FrSr2F5 (francium strontium fluoride) (I4/mmm, tetragonal) was studied in GGA-PBEsol, where its min. optical phonon freq. at Γ (imag. as negative) equals -38.98 1/cm, its average high-frequency dielectric constant equals 2.351, its long-wavelength index of refraction (isotropic average) equals 1.533 and its refractive index difference ne − no equals -0.032.